Computed values

BeCdO2 [P-4m2]; PBEsol+D3(BJ)-ATM; unit cell volume 41.88 Å³; number of formula units Z 1; volume per atom 10.47 Å³
CoRuO4 [P2_1/c]; r2SCAN+U; unit cell volume (Z = 2) 123.1 Å³